| compound | space group | method | remark | birefringence n$_{∥}$ − n$_{⊥}$ relative to the optic axis |
|---|---|---|---|---|
| CaSrNCl | R3m, #160 | GGA-PBEsol | doubtful: two programs disagree under PBEsol | -0.095 |